First-principles data

We ran PBEsol on a neutral In vacancy (V_{In}) (site 3 of 4) in Ag5Au3In4 (P3m1) (48-atom cell, from the pure elements) and found that its formation energy is 0.11 eV.

When a Ni atom occupying a Ga lattice site (Ni_{Ga}) in As3Ga5S3 (Pmm2) (site 1a at 0 0 0, in the growth that favours it most) is calculated with r2SCAN with HSE06 band edges, the defect formation enthalpy with the Fermi energy at midgap is 0.93 eV.

We ran r2SCAN on K2Zr3OF12 (R-3m) and found that its energy separation between the two highest valence bands is 0.00 eV.

When In3LaSc2 (P4/mmm) is calculated with r2SCAN, the V/N is 25.0 Å^3/atom.

When rock-salt RaSe (Fm-3m) is calculated with r2SCAN, the mean electronic dielectric constant ε∞ is 4.617, the zero-frequency electronic refractive index (directional average) is 2.149 and the linear birefringence (e-ray index minus o-ray index) is 0.000.

When a Sb antisite on the In site (Sb_{In}) in ordered In0.75Al0.25Sb (P-43m) is calculated with r2SCAN+rVV10 with HSE06 band edges (remark: further charges may be stable), the number of singly occupied orbitals in the +2 charge state is 0.00, the number of singly occupied orbitals in the +1 charge state is 1 and the number of singly occupied orbitals in the 0 charge state is 0.00.

We ran HSE06 on ClISn (Pnma) (carriers: electrons) and found that its HSE06 minimum same-k energy spacing from the lowest conduction band to the next near the conduction band minimum (up to 5 eV) is 0.00 eV and its limited density-of-states mass md for electrons with the HSE06 hybrid functional is 2.25 m0.

We ran r2SCAN+D3(BJ) on Mo3SSe4Te (Cm) and found that its unit cell dimension a is 13.32 Å, its length of lattice vector b is 3.320 Å, its lattice parameter c is 10.13 Å, its density ρ is 6.719 g/cm3, its average nearest-neighbor distance ⟨dNN⟩ is 2.503 Å and its β angle of the conventional unit cell is 122.7 degrees.